crystal  space group  method  remark  result
tetragonal AlGaPd<sub>2</sub>Sr  I4mm, tetragonal  DFT-r2SCAN  -  density 6.49 g/cm³; cohesive energy 4.02 eV/atom; states at Fermi level 0.50 per eV per atom
orthorhombic PbRh<sub>2</sub>La<sub>2</sub>(010) surface  Cmmm, orthorhombic  PET-MAD, on structures that it relaxed and DFT didn't  on the La side of (010), nearest to Rh  barrier to splitting gaseous N2 by a learned potential, which relaxed the structures 0.59 eV; barrier to splitting adsorbed N2 by a learned potential, which relaxed the structures 1.10 eV; transition-state energy for splitting N2 by a learned potential, which relaxed the structures 0.59 eV; energy of N2's fragments side by side by a learned potential, which relaxed the structures -0.66 eV